Compound  Space group  Case  Method  Birefringence at 532 nm  Shortest phase-matching SHG output wavelength [nm]
rubidium hydrogen sulfate  #1  wavelength: 532  crystal optics for second-harmonic generation (r2SCAN's bands, shifted to HSE06's gap)  0.052  220
LiTeF5  C2  wavelength: 532  crystal optics for second-harmonic generation (r2SCAN's bands, shifted to HSE06's gap)  0.046  319